| formula | space group | system | theory | lowest zone-centre optic mode frequency (negative when imaginary) [cm⁻¹] |
|---|---|---|---|---|
| V$_{2}$Si | I4/mcm, #140 | cell parameters taken from Mo$_{2}$Si | HSE06 | 92.85 |